crystal & space group & theory & remark & enthalpy of mixing ΔH$_{mix}$ from the C2/m end members LuAg$_{5}$ and LuLi$_{5}$ [meV per atom] \\
\hline
Ag$_{2}$Li$_{3}$Lu & No. 12 & GGA-PBEsol & doubtful: the cell and its end members may not have kept one structure & -100.1 \\